1. hexagonal neptunium tribromide (space group P6_3/m): r²SCAN+rVV10 shifted to the HSE06 gap long-wavelength refractive index 2.03, ε∞ 4.12, RI at 589 nm 2.08, optical anisotropy Δn in the long-wavelength limit 0.054, birefringence Δn at 589 nm 0.060, Abbe number 30